Calculated properties

ZrCoRhZn [#216] was studied in DFT (r2SCAN), where its net moment equals 0.00 μB/formula unit.
La3ScO6 [R-3] was studied in hybrid DFT (HSE06), where its magnetic moment equals 0.00 μB/formula unit.
Ag2NiO2 [#12] was studied in r2SCAN+rVV10 (remark: the magnetic order is undecided), where its total magnetic moment equals 0.00 μB per formula unit.
Within WC, MnBi [#194] is found to have a total spin moment of 3.51 μB per formula unit.
VTa2Se4 [C2/m] was studied in DFT (PBEsol) (remark: other calculations of this phase find no net moment), where its net moment m per formula unit equals 2.17 μB.
Dy2O2Te [#139] was studied in r2SCAN+rVV10 (remark: 4f moments left out), where its total spin moment per formula unit equals 0.00 μB.
Ra3IBr5 [#44] was studied in r2SCAN+rVV10, where its magnetic moment per formula unit equals 0.00 μB.
Within BEEF-vdW, Co3PdNi4 [#12] is found to have a magnetic moment of 7.94 μB per formula unit.
Au2Sn2Si3P6 [I-42m] was studied in r2SCAN+rVV10, where its total spin moment equals 0.00 μB per formula unit.
Cu2ZrCl6 [C2] was studied in DFT (r2SCAN), where its total spin moment per formula unit equals 0.00 μB.
Within DFT (r2SCAN), HfTi3Ta [#2] is found to have a net moment per formula unit of 0.00 μB.
Within r2SCAN+rVV10, Ag2CdSnTe4 [#121] is found to have a net magnetic moment of 0.00 μB/formula unit.
Re3S2I2Br3 [#12] was studied in DFT (PBE), where its magnetic moment equals 0.00 μB/formula unit.
Within PBE+U, Ba5CoCr4O14 [P-3m1] (remark: another spin order may be lower) is found to have a magnetic moment per formula unit of 9.00 μB.
Within r2SCAN+rVV10, SrLaSbSe4 [#62] is found to have a magnetic moment of 0.00 μB per formula unit.
Within PBEsol+U, fluorite AmO2 is found to have a magnetic moment per formula unit of 5.00 μB.